Computed values

## SnS2 (R-3m), -1.6% biaxial strain in the (0001) plane
N12-SX results
calculated band gap: 2.3 eV
observed: SnS2 (P-3m1): band gap 2.1 eV (n-type)

## Zr6FeAl2 on top of 4H-SiC(000-1)
r²SCAN results
interface energy: 1.40 J/m²

## LiMg2SbP (P3m1)
r²SCAN results
least plasma energy over polarisations: 2.42 eV
ratio of the second-greatest to the greatest of the three principal plasma energies: 1
share of sunlight that a flat surface absorbs: 61 %
plasmonic quality −ε1/ε2 at 1064 nm: 0.41
reflectance at 1064 nm: 51 %
contrast of the reflectance between polarisations at 1064 nm: 35 points

## Al11FeLa (C2/m)
r²SCAN results
nearest neighbours (Fe–Al): 2.57 Å
nearest neighbours (Al–Al): 2.59 Å
nearest neighbours (La–Al): 3.28 Å